Computed values

When LaMg3Sb3 (R-3, #148) (at 600 K) is calculated with r2SCAN+rVV10, the lattice thermal conductivity (a) is 1.6 W/(m K), the lattice thermal conductivity (b) is 1.6 W/(m K) and the lattice thermal conductivity (c) is 1.9 W/(m K).
When Ni(ClO4)2 (nickel perchlorate) (R-3, #148) is calculated with r2SCAN+rVV10, the electron mass (in the ab plane) is 28 m_e and the electron mass (along c) is 37 m_e.
We ran LDA on the (001) surface of YIrGa (Pnma) (3.8 Å film) (remark: doubtful) and found that its density of states within about 0.2 eV of the Fermi level is 0.524 states/eV per atom.
We ran HSE06 on a neutral missing cesium atom (next to 4 F and 2 H) in Cs5HF4 (I4/m, #87) (30-atom cell) and found that its calculated widest gap near the Fermi level is 4.229 eV, its calculated gap between filled and empty levels is 0.288 eV, its net spin moment of the cell is 1 μB and its largest spin moment on one atom is 0.366 μB.
When Cd4ZnSeTe4 (Cm, #8) is calculated with optB88-vdW+U, the calculated smallest direct gap is 0.598 eV.
We ran HSE06 on La4Mn5Si4O22 (C2/m) and found that its sizes of the largest moments within atomic spheres (Mn) is 4.24 μB.
When the (110) surface of spinel zinc thiochromite (Fd-3m, #227) (a half-occupied layer of S termination above a half-occupied layer of Cr, a half-occupied layer of S and ZnCrS2, from the bulk band edges) is calculated with HSE06, the surface ionization energy is 6.63 eV.
When carbon replacing oxygen in Lu2WO6 (P212121, #19) (site 4a at 0.18 0.64 0.82) is calculated with r2SCAN with HSE06 band edges (remark: further charges may be stable), the transition level above valence band (+4/+1) is 2.66 eV and the transition level below conduction band (+4/+1) is 2.30 eV.